crystal & symmetry & method & remark & result \\
\hline
Nb2Co7 & Fmmm & DFT-r2SCAN & - & isochoric heat capacity (50 K) 46.8 J/(mol K); isochoric heat capacity (100 K) 128.7 J/(mol K); isochoric heat capacity (200 K) 190.8 J/(mol K); isochoric heat capacity (298 K) 207.9 J/(mol K); isochoric heat capacity (600 K) 220.5 J/(mol K); isochoric heat capacity (1000 K) 223.2 J/(mol K) \\
Hf2PdPt3 & Pmc21 & DFT-r2SCAN & - & energy above hull 51 meV/atom; cohesive energy 6.72 eV/atom; states at Fermi level 0.30 per eV per atom; unenhanced Sommerfeld coefficient 4.20 mJ/(mol K²); density 17.27 g/cm³; formation energy with spin-orbit coupling -1.060 eV/atom \\
Au7Pd4 & No. 2 & DFT-r2SCAN & - & energy above hull 0.0 meV/atom; cohesive energy 3.78 eV/atom; states at Fermi level 0.29 per eV per atom; unenhanced Sommerfeld coefficient 7.5 mJ/(mol K²); density 16.49 g/cm³; formation energy with spin-orbit coupling -0.115 eV/atom \\
Cd6Ni2Pt & No. 164 & PBEsol+DMFT & - & electronic heat capacity coefficient γ 11.727 mJ/(mol K²) \\
Ag4Mg4Y3 & No. 71 & DFT-r2SCAN & - & energy above hull 54 meV/atom; cohesive energy 3.01 eV/atom; states at Fermi level 0.75 per eV per atom; unenhanced Sommerfeld coefficient 19.6 mJ/(mol K²); density 5.21 g/cm³ \\
amorphous 83ZnO-6.4Ga2O3-10.6WO3 (mol%) & - & r2SCAN+rVV10 & a learned potential made the glass & vibrational entropy at 300 K 2.77 k_B per atom; zero-point energy 61.9 meV/atom \\
Pd2SrY & No. 123 & DFT-r2SCAN & - & energy above hull 19 meV/atom; cohesive energy 4.28 eV/atom; states at Fermi level 0.55 per eV per atom; unenhanced Sommerfeld coefficient 5.16 mJ/(mol K²); density 6.87 g/cm³ \\
rock-salt SnAs & Fm-3m & DFT-r2SCAN & - & isochoric heat capacity (50 K) 23.8 J/(mol K); isochoric heat capacity (100 K) 40.4 J/(mol K); isochoric heat capacity (200 K) 47.2 J/(mol K); isochoric heat capacity (298 K) 48.6 J/(mol K); isochoric heat capacity (600 K) 49.6 J/(mol K); isochoric heat capacity (1000 K) 49.8 J/(mol K) \\